Computed values

Bi2MoO4(TeO3)2 (C2/c) was studied in r²SCAN+rVV10, where its cell volume V equals 855.6 Å³, its number of atoms in the cell equals 60 and its volume per atom equals 14.26 Å³.

Within r²SCAN+rVV10, ZrMnCoPb (#216) (remark: not the ground state; doubtful: the cells may be in different spin or electronic states, so their differences needn't come from the stated change) is found to have a cell volume V (Z = 4) of 272.7 Å³.

Hf5Pd (P2/m) was studied in r²SCAN, where its cell volume V equals 123.8 Å³ and its number of atoms in the cell equals 6.

Sn3PtS6Se2 (#156) was studied in PET-OMat-S+D3(BJ) (machine-learned potential), where its cell volume V equals 265.6 Å³, its number of atoms in the cell equals 12 and its volume per atom equals 22.14 Å³.

Ti12Zn2AlGa (Fm-3) was studied in r²SCAN, where its cell volume V (64 atoms) equals 1036 Å³.

Within r²SCAN, LaPrNi8Ru2 (Pmma) is found to have a cell volume V (Z = 2) of 355.9 Å³ and a volume per atom of 14.83 Å³.

Pd2AuCu3Sn6 (#146) was studied in PBEsol, where its cell volume V (hexagonal axes, 36 atoms) equals 700.8 Å³.

Zn2CdHgS3Se (#38) was studied in PBEsol, where its cell volume V equals 363.7 Å³, its number of formula units Z equals 2 and its volume per atom equals 22.73 Å³.